Computed values

Compound; Theory; Remark; Calculated band gap Eg of the bottom layer [eV]; Calculated band gap Eg of the top layer [eV]
MoSe2 on WSeTe; HSE06 with r2SCAN's spin-orbit shift; -; 1.49; 1.79
PtTeS on PtSSe; HSE06 with r2SCAN's spin-orbit shift; -; 2.11; 1.23
BN/MoSeTe van der Waals heterostructure; HSE06 with r2SCAN's spin-orbit shift; -; 1.59; 5.65
CaFI/ZrSeS van der Waals heterostructure; HSE06 with r2SCAN's spin-orbit shift; -; 1.38; 5.25
WTeSe/PdSe2 van der Waals heterostructure; HSE06 with r2SCAN's spin-orbit shift; -; 2.252; 1.493
SnSe2/GaS van der Waals heterostructure; HSE06 with r2SCAN's spin-orbit shift; -; 3.30; 1.45
PtSe2/ZrNI van der Waals heterostructure; HSE06 with r2SCAN's spin-orbit shift; -; 1.17; 1.74
PtSSe on WTe2; HSE06 with r2SCAN's spin-orbit shift; -; 1.14; 2.11
PtSe2/ZrNCl van der Waals heterostructure; HSE06 with r2SCAN's spin-orbit shift; -; 2.88; 1.74
In2Se3-oct on GeS; HSE06 with r2SCAN's spin-orbit shift; unreliable, as it has next to no gap; 2.38; 1.50
Sb2Te2Se on InSe; HSE06 with r2SCAN's spin-orbit shift; -; 2.39; 0.762
PdS2 on HfSSe; HSE06 with r2SCAN's spin-orbit shift; -; 1.41; 2.21
MoSe2/PtTeS van der Waals heterostructure; HSE06 with r2SCAN's spin-orbit shift; -; 1.23; 1.79
PbI2/WS2 van der Waals heterostructure; HSE06 with r2SCAN's spin-orbit shift; -; 2.04; 2.54
Mg(OH)2/SnSe van der Waals heterostructure; HSE06 with r2SCAN's spin-orbit shift; -; 1.51; 4.69
MgBr2 on HfNCl; HSE06 with r2SCAN's spin-orbit shift; -; 3.37; 5.90